Simulation summary

PdAg3 in Pm-3m by WC -> unit cell volume 65.00 Å³, number of atoms in the cell 4, volume per atom 16.25 Å³
Ta3Au7Cd6 in P4/mmm by LDA -> conventional cell volume (Z = 1) 280.6 Å³